Mg4IrPdGe2 (P-6m2) was studied in DFT (r2SCAN) (remark: metallic, and in good metals electrons carry most of the heat), where its electronic thermal conductivity by Wiedemann Franz at 300 K equals 74 W/(m K), its bulk over shear modulus equals 1.66, its longitudinal sound speed equals 5.25 km/s, its transverse sound speed equals 3.03 km/s, its mean sound speed equals 3.36 km/s, its Debye temperature equals 386 K and its minimum lattice thermal conductivity equals 0.93 W/(m K).

Ti5Si3 (pentatitanium trisilicide) (P63/mcm) (T = 300 K) was studied in DFT (r2SCAN) (remark: metallic, and in good metals electrons carry most of the heat; the lattice part leaves out scattering by electrons, so may be too high), where its electronic thermal conductivity by Wiedemann Franz at 300 K equals 16 W/(m K), its lattice thermal conductivity equals 16 W/(m K), its isotopically pure lattice thermal conductivity equals 17 W/(m K), its lattice thermal conductivity in 100 nm grains equals 9.5 W/(m K), its lattice thermal diffusivity equals 6.7 mm²/s, its isochoric heat capacity equals 2.34 MJ/(m³ K) and its heat capacity weighted anharmonic linewidth percent of frequency equals 0.51. As measured, it has a thermal conductivity of 15.2 W/(m K) (298 K).

Within r2SCAN+rVV10, Sn2Se3 (tin sesquiselenide) (P-3m1) (remark: metallic, and in good metals electrons carry most of the heat) is found to have an electronic thermal conductivity by Wiedemann Franz at 300 K (r2SCAN) of 6.0 W/(m K), a bulk over shear modulus of 2.16, a longitudinal sound speed of 3.18 km/s, a transverse sound speed of 1.70 km/s, a mean sound speed of 1.90 km/s, a Debye temperature of 191 K and a minimum lattice thermal conductivity of 0.42 W/(m K).

ScMg2Pd3 (P4/mmm) was studied in DFT (r2SCAN) (remark: metallic, and in good metals electrons carry most of the heat), where its electronic thermal conductivity by Wiedemann Franz at 300 K equals 96 W/(m K), its bulk over shear modulus equals 4.43, its longitudinal sound speed equals 4.47 km/s, its transverse sound speed equals 1.86 km/s, its mean sound speed equals 2.10 km/s, its Debye temperature equals 246 K and its minimum lattice thermal conductivity equals 0.70 W/(m K).

Within DFT (r2SCAN), Ta2NbIr (Fm-3m) (remark: metallic, and in good metals electrons carry most of the heat) is found to have an electronic thermal conductivity by Wiedemann Franz at 300 K of 51 W/(m K), a bulk over shear modulus of 2.16, a longitudinal sound speed of 5.00 km/s, a transverse sound speed of 2.67 km/s, a mean sound speed of 2.99 km/s, a Debye temperature of 348 K and a minimum lattice thermal conductivity of 0.88 W/(m K).

Within DFT (r2SCAN), YRh3Sn2 (P6mm) (remark: metallic, and in good metals electrons carry most of the heat) is found to have an electronic thermal conductivity by Wiedemann Franz at 300 K (PBEsol) of 74 W/(m K), a bulk over shear modulus of 1.92, a longitudinal sound speed of 5.03 km/s, a transverse sound speed of 2.79 km/s, a mean sound speed of 3.10 km/s, a Debye temperature of 343 K and a minimum lattice thermal conductivity of 0.81 W/(m K).

Within DFT (r2SCAN), V3Rh (Pm-3n) (remark: metallic, and in good metals electrons carry most of the heat) is found to have an electronic thermal conductivity by Wiedemann Franz at 300 K of 32 W/(m K), a bulk over shear modulus of 2.03, a longitudinal sound speed of 6.99 km/s, a transverse sound speed of 3.81 km/s, a mean sound speed of 4.25 km/s, a Debye temperature of 533 K and a minimum lattice thermal conductivity of 1.4 W/(m K).

SrMgAg2In2 (P-3m1) was studied in DFT (r2SCAN) (remark: metallic, and in good metals electrons carry most of the heat), where its electronic thermal conductivity by Wiedemann Franz at 300 K equals 44 W/(m K), its bulk over shear modulus equals 2.11, its longitudinal sound speed equals 3.61 km/s, its transverse sound speed equals 1.94 km/s, its mean sound speed equals 2.17 km/s, its Debye temperature equals 221 K and its minimum lattice thermal conductivity equals 0.49 W/(m K).

Within DFT (r2SCAN), Sr2NiZnN (P4/mmm) (remark: metallic, and in good metals electrons carry most of the heat) is found to have an electronic thermal conductivity by Wiedemann Franz at 300 K (PBEsol) of 43 W/(m K), a bulk over shear modulus of 1.89, a longitudinal sound speed of 4.60 km/s, a transverse sound speed of 2.57 km/s, a mean sound speed of 2.86 km/s, a Debye temperature of 308 K and a minimum lattice thermal conductivity of 0.71 W/(m K).

Ti4SnC3 (P63/mmc) was studied in DFT (r2SCAN) (remark: metallic, and in good metals electrons carry most of the heat), where its electronic thermal conductivity by Wiedemann Franz at 300 K equals 35 W/(m K), its bulk over shear modulus equals 1.35, its longitudinal sound speed equals 8.00 km/s, its transverse sound speed equals 4.88 km/s, its mean sound speed equals 5.39 km/s, its Debye temperature equals 692 K and its minimum lattice thermal conductivity equals 1.8 W/(m K).

Within DFT (r2SCAN), CaAu2Si2 (I4/mmm) (remark: metallic, and in good metals electrons carry most of the heat) is found to have an electronic thermal conductivity by Wiedemann Franz at 300 K of 54 W/(m K), a bulk over shear modulus of 2.56, a longitudinal sound speed of 4.29 km/s, a transverse sound speed of 2.18 km/s, a mean sound speed of 2.44 km/s, a Debye temperature of 273 K and a minimum lattice thermal conductivity of 0.68 W/(m K).

Within DFT (r2SCAN), PrNiGe3 (Cmmm) (remark: metallic, and in good metals electrons carry most of the heat) is found to have an electronic thermal conductivity by Wiedemann Franz at 300 K of 23 W/(m K), a bulk over shear modulus of 1.42, a longitudinal sound speed of 5.17 km/s, a transverse sound speed of 3.12 km/s, a mean sound speed of 3.45 km/s, a Debye temperature of 385 K and a minimum lattice thermal conductivity of 0.89 W/(m K).

WMoRh6 (P-6m2) was studied in DFT (r2SCAN) (remark: metallic, and in good metals electrons carry most of the heat), where its electronic thermal conductivity by Wiedemann Franz at 300 K equals 35 W/(m K), its bulk over shear modulus equals 2.09, its longitudinal sound speed equals 6.13 km/s, its transverse sound speed equals 3.31 km/s, its mean sound speed equals 3.70 km/s, its Debye temperature equals 456 K and its minimum lattice thermal conductivity equals 1.2 W/(m K).

Within DFT (r2SCAN), Zr4O (Pm-3m) (remark: metallic, and in good metals electrons carry most of the heat) is found to have an electronic thermal conductivity by Wiedemann Franz at 300 K of 36 W/(m K), a bulk over shear modulus of 1.94, a longitudinal sound speed of 5.73 km/s, a transverse sound speed of 3.17 km/s, a mean sound speed of 3.53 km/s, a Debye temperature of 395 K and a minimum lattice thermal conductivity of 0.95 W/(m K).